Computed values

| formula | symmetry | theory | remark | result |
|---|---|---|---|---|
| Mn2SnS4 | Cmmm | PET-OMat-S (machine-learned potential) | - | unit cell volume (14 atoms) 282.1 Å³ |
| ordered InTe0.5S0.5 | Ima2 | WC | - | unit cell volume (16 atoms) 452.8 Å³ |
| TiMoSiO4(PO4)2 | P-1 | r2SCAN+U+rVV10 | - | unit cell volume 456.6 Å³; number of atoms in the cell 34 |
| CaZn3Ga2 | Immm | DFT (r2SCAN) | - | cell volume V (24 atoms) 438.7 Å³ |
| Tc2OsC | P-6m2 | DFT (r2SCAN) | - | unit cell volume (4 atoms) 47.84 Å³ |
| CuBe3AlO5 | R-3m | DFT (r2SCAN) | - | unit-cell volume (hexagonal axes) 480.0 Å³; number of formula units Z 6 |
| NiTeO4 | Imma | DFT (r2SCAN) | not the ground state | conventional cell volume 311.9 Å³; number of formula units Z 4 |
| 2H-tungsten ditelluride | - | DFT (LDA) | - | cell volume 143.2 Å³; number of atoms in the cell 6 |